Simulation summary

compound & space group & method & result \\
\hline
Sb$_8$Te & P$\bar{3}$m1 & r2SCAN+rVV10 & unit-cell volume (18 atoms) 538.9 Å³ \\
Li$_2$BaTe$_2$ & P$\bar{3}$m1 & r2SCAN+rVV10 & unit-cell volume (5 atoms) 155.2 Å³ \\
lithium hafnium chloride & R$\bar{3}$ & r2SCAN+D4 & unit-cell volume (hexagonal axes) 613.7 Å³; number of atoms in the cell 27 \\
Ba$_3$Mg$_2$Cu$_2$As$_4$ & P$\bar{3}$m1 & DFT-LDA & unit-cell volume (Z = 1) 269.0 Å³; volume per atom 24.46 Å³ \\
Co$_3$NiCu$_2$ & P$\bar{6}$m2 & PET-OMat-S (machine-learned potential) & unit-cell volume (Z = 1) 66.67 Å³ \\
sodium hexafluorobismuthate & P312 & HSE06 hybrid DFT & unit-cell volume (Z = 1) 131.6 Å³ \\
Mg$_3$PtAl$_3$Ge$_2$ & P$\bar{6}$2m & DFT (PBEsol) & unit-cell volume (Z = 1) 157.2 Å³ \\
CaBi & P6$_3$/mmc & DFT (PBEsol) & unit-cell volume 134.8 Å³; number of formula units Z 2 \\
NaAlPb$_2$O$_6$ & R3 & MS-PBEl & unit-cell volume (hexagonal axes) 379.4 Å³; number of formula units Z 3; volume per atom 12.65 Å³ \\
La$_2$FeZnC & P4/mmm & r2SCAN meta-GGA & unit-cell volume (5 atoms) 108.0 Å³; volume per atom 21.60 Å³ \\
V2CAs & P63/mmc & LAK & unit-cell volume 96.16 Å³; number of formula units Z 2 \\
C$_{20}$H$_{17}$ClN$_2$O$_4$ & P1 & PET-OMat-S+D3(BJ) (machine-learned potential) & unit-cell volume 430.5 Å³; number of formula units Z 1 \\